Calculated properties

Q: What does RS-DDH give for Rb₂MgMnF₆ (P4/mmm) (remark: not the ground state)?
A: The net moment is 5.0 μB/formula unit.

Q: What does r2SCAN meta-GGA give for Sc₃ReSi₃ (P2₁/c)?
A: The net moment is 0.00 μB/formula unit.

Q: What does r2SCAN meta-GGA give for portlandite Ca(OH)₂?
A: The net moment is 0.00 μB/formula unit.

Task: estimate the r²SCAN+rVV10 result for NiNbF₈ (P2/c) (remark: the magnetic order is undecided).
Answer: net moment 1.0 μB/formula unit

Task: estimate the r²SCAN+rVV10 result for Bi2IrTe5 (P-1).
Answer: net moment 0.00 μB/formula unit

Q: What does r²SCAN+rVV10 give for TiCo₃ (I4/mmm) (remark: doubtful)?
A: The net moment is 3.54 μB/formula unit.

Task: estimate the PBE+U result for KCoNb₂O₇ (Pmc2₁).
Answer: net moment 0.00 μB/formula unit

Task: estimate the vdW-DF-cx result for TiV2NbO8 (Cmmm) (remark: another spin order may be lower).
Answer: net moment 3.00 μB/formula unit

Q: What does r2SCAN meta-GGA give for CsKHg₂F₆ (P4/mmm)?
A: The net moment is 0.00 μB/formula unit.

Task: estimate the r2SCAN meta-GGA result for Sc₃Se (Cmcm).
Answer: net moment 0.00 μB/formula unit

Task: estimate the DFT (PBE) result for rock-salt LiCl.
Answer: net moment 0.00 μB/formula unit

Task: estimate the r2SCAN meta-GGA result for CaPd₅As₂ (Immm).
Answer: net moment 0.00 μB/formula unit

Q: What does r²SCAN+rVV10 give for In₃AsSe₃ (Cmc2₁)?
A: The net moment is 0.00 μB/formula unit.

Q: What does r2SCAN meta-GGA give for ruarsite (RuAsS)?
A: The net moment is 0.00 μB/formula unit.

Q: What does r2SCAN meta-GGA give for triple perovskite NaBa₃Os₂O₉?
A: The net moment is 3.0 μB/formula unit.

Task: estimate the r²SCAN+D4 result for AuI (P4₂/ncm).
Answer: net moment 0.00 μB/formula unit

Task: estimate the PBEsol+SOC result for Ru2Ag (P-6m2).
Answer: net moment 0.3 μB/formula unit

Q: What does r²SCAN+U give for LuV(BO3)2 (R-3) (remark: the magnetic order is undecided)?
A: The net moment is 2.0 μB/formula unit.

Q: What does HSEsol give for FrTaCl6 (F-43m)?
A: The net moment is 0.00 μB/formula unit.

Task: estimate the DFT (PBE) result for HfV3O8 (Pmm2) (remark: another spin order may be lower).
Answer: net moment 3.0 μB/formula unit

Task: estimate the r²SCAN+U+rVV10 result for BaVS₃ (Cmcm).
Answer: net moment 0.00 μB/formula unit

Q: What does r2SCAN meta-GGA give for Ag₂VCrO₄ (P2/c)?
A: The net moment is 0.00 μB/formula unit.

Task: estimate the r2SCAN meta-GGA result for 1T-Ta₂CS₂.
Answer: net moment 0.00 μB/formula unit

Task: estimate the DFT-LDA result for CoSn (Pm-3m).
Answer: net moment 0.47 μB/formula unit

Task: estimate the r2SCAN meta-GGA result for Zr₃Nb₈C₇ (P-3m1).
Answer: net moment 0.00 μB/formula unit

Q: What does r2SCAN meta-GGA give for TiTa₁₄Cr (Cmmm)?
A: The net moment is 0.11 μB/formula unit.

Q: What does PBE0 give for MnI₂ (P-3m1) (remark: in its own antiferromagnetic order)?
A: The net moment is 0.00 μB/formula unit.

Q: What does r2SCAN meta-GGA give for Zr4RuB2As (I4/mcm) (remark: the magnetic order is undecided)?
A: The net moment is 0.00 μB/formula unit.

Q: What does DFT (PBE) give for V₅Re₂B₈ (Immm)?
A: The net moment is 0.00 μB/formula unit.

Q: What does r²SCAN+rVV10 give for RbAgPuSe₃ (Cmcm)?
A: The net moment is 0.00 μB/formula unit.

Q: What does r2SCAN meta-GGA give for ScCoSi (P63/mmc)?
A: The net moment is 0.00 μB/formula unit.

Task: estimate the r²SCAN+D4 result for Al₂Si₃O₈(OH)₂ (P1).
Answer: net moment 0.00 μB/formula unit